With DFT (PBEsol), we obtain for ScGaAl$_{8}$N$_{10}$ (C2/m, monoclinic) a cell volume of 348.8 Å³, a number of formula units Z of 2 and a volume per atom of 8.720 Å³. Calculations on SnSiO4 (Cmmm) with DFT (PBEsol) yield a cell volume of 119.5 Å³ and a number of formula units Z of 2. With r2SCAN+D3(BJ), we obtain for Bi2Sb2S2Te3Se (Cm) a cell volume of 599.1 Å³ and a number of atoms in the cell of 20. Calculations on V$_{3}$Ru (Fm$\bar{3}$m, cubic) with PET-MAD-S 1.6 (machine-learned potential) yield a cell volume (16 atoms) of 212.2 Å³. With MACE-MPA-0 (machine-learned potential), we obtain for PbSn (R-3m) a cell volume (hexagonal axes, Z = 3) of 179.1 Å³. With r2SCAN+rVV10, we obtain for TlBi(PO$_{4}$)$_{2}$ (C2/m, monoclinic) a cell volume of 321.1 Å³ and a number of formula units Z of 2. Calculations on La$_{2}$Ir$_{2}$Sn (C2/c, monoclinic) with r2SCAN meta-GGA yield a cell volume of 474.8 Å³ and a number of formula units Z of 4. Calculations on K$_{3}$SiTe$_{3}$ (C2/m, monoclinic) with r2SCAN meta-GGA yield a cell volume (Z = 4) of 1057 Å³ and a volume per atom of 37.75 Å³. With r2SCAN+U, we obtain for NaLaNiRuO$_{6}$ (R3, rhombohedral) a cell volume (hexagonal axes) of 346.2 Å³, a number of atoms in the cell of 30 and a volume per atom of 11.54 Å³. With TM, we obtain for BaRh2O6 (P-31m) a cell volume of 132.4 Å³, a number of atoms in the cell of 9 and a volume per atom of 14.71 Å³. Calculations on chalcopyrite AgInS$_{2}$ with PBE0 yield a cell volume of 396.2 Å³ and a number of formula units Z of 4. With r2SCAN+rVV10, we obtain for RhTeBr (R3m, rhombohedral) a cell volume (hexagonal axes, 9 atoms) of 227.1 Å³. With PET-MAD-S 1.6 (machine-learned potential), we obtain for HgZnSSe (P3m1, trigonal) a cell volume of 97.23 Å³ and a number of formula units Z of 1. With SCAN, we obtain for NbW$_{3}$CN$_{3}$ (P$\bar{6}$m2, hexagonal) a cell volume of 82.53 Å³, a number of atoms in the cell of 8 and a volume per atom of 10.32 Å³. With r2SCAN+rVV10, we obtain for As2Te5 (C2/m) a cell volume of 435.8 Å³, a number of atoms in the cell of 14 and a volume per atom of 31.13 Å³. With r2SCAN meta-GGA, we obtain for Mg$_{3}$RhCu$_{2}$ (P4/mmm, tetragonal) a cell volume of 90.12 Å³, a number of formula units Z of 1 and a volume per atom of 15.02 Å³. Calculations on ScAl3Si2O10 (Pnn2) with r2SCAN meta-GGA yield a cell volume (Z = 2) of 363.6 Å³. Calculations on Ga$_{2}$AlN$_{3}$ (R3, rhombohedral) with DFT (PBE) yield a cell volume (hexagonal axes, 36 atoms) of 409.8 Å³ and a volume per atom of 11.38 Å³. Calculations on SrCa$_{2}$Ga (P4/mmm, tetragonal) with r2SCAN meta-GGA yield a cell volume of 143.8 Å³ and a number of atoms in the cell of 4. Calculations on AgHF2 (P63/mmc) with MACE-MPA-0 (machine-learned potential) yield a cell volume (8 atoms) of 121.4 Å³. With DFT (PBEsol), we obtain for Y$_{6}$GaAs$_{2}$ (P$\bar{6}$2m, hexagonal) a cell volume (9 atoms) of 219.7 Å³. With r2SCAN meta-GGA, we obtain for MgFe$_{4}$Al$_{8}$ (I4/mmm, tetragonal) a cell volume of 372.3 Å³ and a number of atoms in the cell of 26. Calculations on Y$_{2}$Mn$_{2}$CoNiGe$_{4}$ (C222, orthorhombic) with r2SCAN+rVV10 yield a cell volume (20 atoms) of 332.8 Å³ and a volume per atom of 16.64 Å³. With rev-vdW-DF2, we obtain for PtSbTe3 (R-3m) a cell volume (hexagonal axes, Z = 6) of 822.0 Å³.